DFT results

r2SCAN meta-GGA run on InSbS₃ [Pnma, No. 62], sulfur 2p core state, reference: 2H-TaS2, in space group 194 finished: binding energy from the valence band top = 160.42 eV, binding energy shift = -0.39 eV, initial state part of the shift = -0.58 eV, screening part of the shift = 0.19 eV
r2SCAN+rVV10 run on trigonal GST147 finished: electrons per atom (filled shells, Te 5s) = 1.9, band centre from the valence band top (filled shells, Te 5s) = -11.46 eV, electrons per atom (filled shells, Te 5p) = 4.2, band centre from the valence band top (filled shells, Te 5p) = -2.98 eV
HSE06 hybrid DFT run on Ca₂N₂Cl [C2/c, No. 15] finished: volume = 17.1 Å³ per atom
DFT (PBEsol) run on Zr₄CuGa [I422, No. 97] finished: elastic constant C33 = 157.8 GPa, elastic constant C44 = 25.71 GPa, Drude plasma energy (mean over directions) = 2.575 eV, Drude plasma energy (in the basal plane) = 2.447 eV, Drude plasma energy (along c) = 2.815 eV, resistivity times mean free path, ρλ (mean over directions) = 18.49 10⁻¹⁶ Ω m²
optB86b-vdW run on Mg5InAl [P4/mmm] finished: volume = 23.3 Å³ per atom
HISS run on GaAl₃P₃Sb [Cm, No. 8], uniaxially strained by -3% along [010], zero transverse strain finished: lowest optical phonon at the zone centre (negative if imaginary) = 67.76 cm⁻¹
r2SCAN+rVV10 run on Pt₃P₂S₈ [P3̄m1, No. 164] finished: gap slope with pressure = -272 meV/GPa, theoretical gap slope with log volume = 4.76 eV, theoretical least direct gap slope with log volume = 4.66 eV, hydrostatic bulk modulus = 17.5 GPa
r2SCAN meta-GGA run on TmAl₃ [Pm3̄m, No. 221] finished: vibrational free energy (50 K) = 39 meV/atom, vibrational free energy (100 K) = 37 meV/atom, vibrational free energy (200 K) = 23 meV/atom, vibrational free energy (298 K) = -1 meV/atom, vibrational free energy (600 K) = -116 meV/atom, vibrational free energy (1000 K) = -327 meV/atom
r2SCAN+D3(BJ) run on DySI [Pmmn, No. 59], free-standing 2D crystal, 1 layer thick (remark: not the ground state; doubtful) finished: cleavage energy = 0.19 J/m²
r2SCAN meta-GGA run on (010) Ca₃TbAlTi₃O₁₂ surface [Pc, No. 7] finished: surface energy = 1.36 J/m²
r2SCAN+U+rVV10 run on NaTlNiCl₆ [P3̄1c, No. 163] finished: electron density of states mass = 0.84 m_e, effective density of conduction states at 300 K = 1.9e+19 per cm³, distance to the next conduction band of its spin = 0.03 eV, distance to the conduction bottom of the other spin = 0.04 eV, hole mass = 7.2 m_e, hole density of states mass = 11 m_e
MS-PBEl run on wolframite-type manganese(II) molybdate, -1.5% equibiaxial strain in (001) finished: net moment = 0.83 μB per atom
r2SCAN meta-GGA run on (010) NbNiB surface [Cmcm, No. 63], terminated by Ni over Nb finished: tensile surface stress averaged over directions = 2.9 N/m
r2SCAN+SOC run on Sc₃RhC₄ [C2/m, No. 12] (remark: The undoped crystal's own electrons and holes change the coefficient by 10 μV/K or more up to 10²¹ per cm³ at 300 K, up to 10²¹ at 600 K and up to 10²¹ at 900 K, and the second set's often at heavier doping and lower temperature too. Those values hang on the overlap, and on giving electrons and holes the same relaxation time. r2SCAN can close a real gap) finished: undoped conductivity over relaxation time (third, 300 K) = 35 ×10¹⁸ per Ω m s, undoped conductivity over relaxation time (third, 600 K) = 37 ×10¹⁸ per Ω m s, undoped conductivity over relaxation time (third, 900 K) = 39 ×10¹⁸ per Ω m s
r2SCAN with HSE06 band edges run on T2-MgAl2C2 [P-3m1], C on Al's site finished: transition level above valence band (+1/0) = 1.68 eV, transition level below conduction band (+1/0) = 0.82 eV
r2SCAN meta-GGA run on Ta₅Nb₇ [Cmmm, No. 65] finished: elastic constant (C44) = 36.5 GPa, elastic constant (C55) = 34.8 GPa, elastic constant (C66) = 29.9 GPa
r2SCAN with HSE06 band edges run on Na₂Ca₃Si₆O₁₆ [P1̄, No. 2], O vacancy, 2i site at (0.28, 1.0, 0.98), under the growth conditions most favorable for the defect (remark: further charges may be stable) finished: formation energy with Fermi level at valence band top (charge +2) = -5.07 eV, formation energy with Fermi level at valence band top (charge 0) = 0.99 eV
r2SCAN with HSE06 band edges run on Zn₃P₂S₈ [P4̄n2, No. 118], Zn on the S site, atomic position 8i: 0.02, 0.75, 0.86 finished: unpaired electrons (charge +2) = 0.00, unpaired electrons (charge 0) = 0.00, unpaired electrons (charge -1) = 1, unpaired electrons (charge -2) = 0.00
r2SCAN meta-GGA run on K3Ag3Bi2 [R-3m] finished: electronic permittivity by r2SCAN = 9.02
r2SCAN with HSE06 band edges run on Co2Si on Si(110), with segregated Al (remark: this method failed its lab check) finished: electron barrier = 0.57 eV, hole barrier = 0.55 eV
r2SCAN+SOC run on Na2Mg(CO3)2 [R-3], holes (remark: The holes are so heavy that they may hop rather than move in bands, which the calculation assumes) finished: highest power factor over relaxation time (300 K) = 5.1 ×10¹⁰ W/(m K² s), highest power factor over relaxation time (600 K) = 3.7 ×10¹⁰ W/(m K² s), highest power factor over relaxation time (900 K) = 2.9 ×10¹⁰ W/(m K² s)
r2SCAN meta-GGA run on FeIr₃Zn₂ [Cmmm, No. 65] finished: elastic constant (C44) = 137 GPa, elastic constant (C55) = 143 GPa, elastic constant (C66) = 67.5 GPa
r2SCAN meta-GGA run on Ta6MnFe [I4/mmm] finished: states at the Fermi level per eV per atom of its element (Ta 5d) = 0.48, states at the Fermi level per eV per atom of its element (Mn 3d) = 0.36, states at the Fermi level per eV per atom of its element (Fe 3d) = 0.32
r2SCAN meta-GGA run on ScHf2Pt3 [Pmmn] finished: colour CIELAB (L*) = 73, colour CIELAB (a*) = -1, colour CIELAB (b*) = 18, colour CIELAB (C*) = 18